Pb4S3SeTe4 (space group P3m1)
functional: BEEF-vdW
remark: doubtful: it relaxed to a cell whose proportions differ from the given one's by over 8%
formation energy from the elements: -0.04 eV per atom

C5 Ge1 Si4 Sn2 (space group Pmm2, orthorhombic)
functional: r2SCAN-L
density of states within about 0.4 eV of the Fermi energy: 0.060 states/eV per atom

Pd3Ag2Se2 (space group C2/m)
functional: r2SCAN
mean atomic volume: 17.7 Å³/atom

C2H7N4NaO2 (space group Pnma, orthorhombic)
functional: r2SCAN+rVV10
formation energy from the elements: -0.51 eV per atom

F3 Rb2 (space group Cmc21, orthorhombic)
functional: r2SCAN
formation energy from the elements: -2.32 eV per atom

Al1 Ga4 In3 P8 (space group Pm, monoclinic)
functional: r2SCAN
electron effective mass m*: 0.15 m_e

Ba2InSnTe5 (space group Cmc21)
functional: r2SCAN+rVV10
ħω_p: 1.64 eV
rms electron group velocity at E_F: 3.51 ×10⁵ m/s
figure of merit ρ_0λ: 71.1 ×10⁻¹⁶ Ω m²
minimum unscreened plasma frequency: 0.44 eV
highest plasma frequency ω_p in any direction: 2.17 eV
ρλ product along the best axis: 41.1 ×10⁻¹⁶ Ω m²

Ba2 Cr1 Nb1 O6(10-10) surface (space group P63/mmc, hexagonal), a half layer of O termination above Ba3Nb2O2, from the bulk band edges
functional: HSE06
surface ionisation energy: 6.12 eV

chalcopyrite ZnSiAs2 (space group I-42d, tetragonal)
functional: r2SCAN
remark: signs depend on the cell's orientation
electro-optic tensor element r63: -2.62 pm/V
electro-optic tensor element r41: -2.51 pm/V

P-3m1 Ta2C(10-10) on Pmn21 AgCd2GaS4(100)
functional: r2SCAN+rVV10
shortest nearest-neighbour distance across the interface: 2.13 angstrom
interface dipole potential: -0.90 eV

Li2NbVOs2Ge2 (space group P-4m2)
functional: r2SCAN shifted to the HSE06 gap
refractive index extrapolated to infinite wavelength: 4.84
optical permittivity ε_opt: 23.4
index of refraction n for 589 nm light: 5.08
long-wavelength birefringence: 0.007
double refraction for 589 nm light: 1.046
direct absorption onset at α = 1 μm⁻¹: 1.50 eV

Mo1 S2 (space group P63/mmc, hexagonal)
functional: r2SCAN+rVV10
exfoliation energy normalised by in-plane area: 22.5 meV/Å^2
E_exfol/atom: 66 meV atom⁻¹
IE (monolayer): 6.16 eV
single-layer electron affinity: 4.40 eV

Al1 In1 La2 O6 (space group R-3, rhombohedral)
functional: r2SCAN
mean atomic volume: 12.4 Å³/atom

non-crystalline Si–Sc–O–N (33.9 at.% Si, 3.4 at.% Sc, 42.7 at.% O and 20.1 at.% N)
functional: a learned potential
density: 2.646 g/cm³
number density n: 77.121 atoms/nm³
average cation coordination number: 4.113

Ba3 O18 P4 V2 (space group P-1, triclinic), missing O atom, Wyck. 2i, x/a = 0.47, y/b = 0.02, z/c = 0.19
functional: r2SCAN with HSE06 band edges
remark: further charges may be stable
free-to-bound emission linewidth at 300 K (hole capture in charge state +1): 0.68 eV

akimotoite (MgSiO3) (space group R-3, rhombohedral)
functional: r2SCAN+rVV10
calculated smallest direct band-gap energy E_g,dir: 7.23 eV
lab value: MgSiO3 (enstatite, Pbca): band gap = 8.8 eV (300 K, normal-incidence specular reflectance)

Ba2N2Br (space group C2/c)
functional: r2SCAN
mean atomic volume: 25.0 Å³/atom

O11 S2 V2 (space group C2/c, monoclinic)
functional: r2SCAN+rVV10
density: 3.17 g/cm³
formation energy with respect to competing phases: -48 meV atom⁻¹
cohesive energy: 5.05 eV per atom

Cu1 Sc1 Si1 (space group P-62m, hexagonal)
functional: r2SCAN
bulk elastic modulus: 120 GPa

Ag1 Cu1 O2 (space group C2/m, monoclinic), missing Cu atom
functional: HSE06
(-/+) thermodynamic transition level above the valence band edge: 0.67 eV
(-/+) thermodynamic transition level below the conduction band edge: 0.22 eV

N12 P6 Te1 Zn4 (space group I-43m, cubic)
functional: r2SCAN
Frohlich constant for electrons: 1.51
stabilisation energy of the electron polaron: 130 meV
polaron mass for electrons: 1.5 m_e
mean energy of the longitudinal polar phonons: 84 meV

Al1 Co2 O4 (space group Imma, orthorhombic)
functional: r2SCAN+U
phonon cut-off frequency ν_max: 749 cm-1
average phonon frequency ⟨ω⟩: 443 cm-1
equivalent Debye temperature for the first phonon frequency moment: 849 K
max. phononic bandgap width: 0 cm-1
ZPVE: 82.3 meV atom⁻¹
heat capacity per unit mass at constant volume and 298 K: 0.572 J g⁻¹ K⁻¹

Ca3Ga2 (space group P4/mbm)
functional: r2SCAN
remark: metallic, and in good metals electrons carry most of the heat
K/μ: 1.67
longitudinal sound velocity: 4.55 km s⁻¹
transverse wave speed c_T: 2.62 km s⁻¹
v_m: 2.91 km s⁻¹
T_D: 285 K
κ_L,min: 0.59 W/mK

CuGaCl4 (space group P-42c), temperature: 300
functional: r2SCAN+U+rVV10
r²SCAN+U Boltzmann transport lattice thermal conductivity κ_lat along [001] at 300 K: 0.95 W/mK